## Cr5B3 (space group I4/mcm)
r2SCAN results
elastic compliance sum S11 + S12 at 0 K: 1.61 1/TPa
elastic compliance S13 at 0 K: -0.53 1/TPa
elastic compliance S33 at 0 K: 2.19 1/TPa

## alpha-aluminum fluoride (space group R3̄c, No. 167)
r2SCAN results
elastic compliance sum S11 + S12 at 0 K: 16.2 1/TPa
elastic compliance S13 at 0 K: -2.79 1/TPa
elastic compliance S33 at 0 K: 6.37 1/TPa

## gamma-indium monoselenide
r2SCAN+rVV10 results
elastic compliance sum S11 + S12 at 0 K: 11.8 1/TPa
elastic compliance S13 at 0 K: -4.62 1/TPa
elastic compliance S33 at 0 K: 35.5 1/TPa

## 3R-MoSe2 (space group R3m)
r2SCAN+rVV10 results
elastic compliance sum S11 + S12 at 0 K: 4.51 1/TPa
elastic compliance S13 at 0 K: -1.46 1/TPa
elastic compliance S33 at 0 K: 24.7 1/TPa

## orthorhombic Tb₂FeC₄ (space group Ibam, No. 72)
r2SCAN results
elastic compliance S11 at 0 K: 4.72 1/TPa
elastic compliance S22 at 0 K: 7.66 1/TPa
elastic compliance S33 at 0 K: 3.12 1/TPa
elastic compliance S12 at 0 K: -3.24 1/TPa
elastic compliance S13 at 0 K: -0.04 1/TPa
elastic compliance S23 at 0 K: -1.02 1/TPa